| Compound | Space group | Theory | Result |
|---|---|---|---|
| rhombohedral Co2Ni2Cu3 | R-3m | SevenNet-0 (machine-learned potential) | unit cell volume (hexagonal axes, 21 atoms) 235.9 Å³ |
| trigonal ScGe2BiTe5 | P3m1 | optPBE-vdW | cell volume V (Z = 1) 279.2 Å³; volume per atom 31.02 Å³ |
| orthorhombic NbOCl2F | Cmcm | r2SCAN+rVV10 | volume of the conventional unit cell (Z = 4) 437.8 Å³; volume per atom 21.89 Å³ |
| monoclinic Cd2Si2AsP3 | C2 | DFT (r2SCAN) | volume of the unit cell 350.1 Å³; number of atoms in the cell 16 |